Calculated properties

| crystal | method | adhesion energy [meV/Å^2] | interface spacing [angstrom] | interface dipole [eV] |
|---|---|---|---|---|
| vertical HfS<sub>3</sub>/MoS<sub>2</sub> heterostructure of monolayers | r2SCAN+rVV10 | 17.93 | 3.351 | -0.069 |
| MoSSe on WTeSe | r2SCAN+rVV10 | 17.60 | 3.535 | -0.01 |